Calculated properties

Formula & Symmetry & Theory & Remark & Result \\
\hline
Cs$_2$KOCl & No. 123 & DFT (r2SCAN) & - & unit-cell volume 172.6 Å³; number of formula units Z 1 \\
CsCuO & No. 63 & DFT (PBEsol) & doubtful & cell volume V (12 atoms) 305.4 Å³ \\